compound; space group; method; result
MgNb₄S₈; P6₃/mmc, no. 194; HSE06; sizes of the largest moments within atomic spheres (Nb) 0.16 μB
RaCoP₂O₇; P-1, no. 2; HSE06; sizes of the largest moments within atomic spheres (Co) 2.60 μB
V₂O₂F₃; Cc, no. 9; HSE06; "sizes of the largest moments within atomic spheres (V) 1.43 μB; sizes of the largest moments within atomic spheres (O) 0.11 μB"
NbSeS; R3m, no. 160; HSE06; sizes of the largest moments within atomic spheres (Nb) 0.51 μB